Crystal	Symmetry	Case	Functional	Remark	E_f [eV per atom]	measured
HfRb3F7	#127	-	r2SCAN meta-GGA	-	-3.53	-
U3Si2	#127	-	r2SCAN meta-GGA	-	-0.27	formation enthalpy = -40.8 kcal/mol (298 K)
CrLi3H2O2	#65	-	r2SCAN meta-GGA	-	-1.47	-
ordered NBr0.5Cl0.5	#51	-	r2SCAN+D4	-	-0.06	-
Al2RuCo	#123	superlattice, 1/1 stacking	DFT (PBEsol)	-	-0.62	-
Hg2CaSr2	#139	-	DFT (PBEsol)	-	-0.48	-
ReLaH10	#187	-	r2SCAN meta-GGA	-	-0.24	-
TaZrC2	#166	-	r2SCAN meta-GGA	-	-0.90	-
SrBaSb	#139	-	r2SCAN+rVV10	-	-1.12	-
TiKF5	#20	-	DFT (PBE)	-	-3.32	-
TiSiC2	#160	-	DFT-LDA	-	-0.07	-
ordered Hf0.25Ti0.75N	#221	-	DFT (PBEsol)	-	-1.93	-
KIF4	#127	-	PBE0	-	-1.95	-
half-Heusler CdLiAs	#216	-	r2SCAN+rVV10	-	-0.57	-
Ag5KSe	#147	-	r2SCAN+rVV10	-	-0.16	-
Cu8Rb3S6	#12	-	r2SCAN meta-GGA	-	-0.61	-
HClO	#36	-	r2SCAN+rVV10	-	-0.43	-
PdCd2I6	#22	-	DFT (PBE)	-	-0.48	-
Ga2NiMg	#63	-	r2SCAN meta-GGA	-	-0.34	-
Ga2Au	#225	-	DFT (PBEsol)	-	-0.25	-
CuIrMo2	#99	-	r2SCAN meta-GGA	-	0.15	-
La2MnO4	Cmce	-	r2SCAN meta-GGA	-	-3.10	-
rhombohedral perovskite CuLaO3	-	-	r2SCAN meta-GGA	-	-2.27	-
In2Cu	#123	-	r2SCAN meta-GGA	-	-0.02	-
TiAsI3Cl4	#186	-	r2SCAN+D4	-	-1.11	-
NbNiGe	Pnma	-	r2SCAN meta-GGA	-	-0.53	-
TiGa2	P6/mmm	-	DFT (PBE)	doubtful: it includes the strain energy of another functional's geometry	-0.25	-
InTeF7	#4	-	r2SCAN+rVV10	-	-2.50	-
InTlSr2	#225	spin-paired calculation	r2SCAN meta-GGA	-	-0.53	-
ordered Cs1.5Na0.5O	#166	-	r2SCAN+rVV10	-	-1.18	-
Ga2Co2Ge	#116	-	DFT (PBE)	-	-0.18	-
Zr2HfC3	#139	-	r2SCAN meta-GGA	-	-1.09	-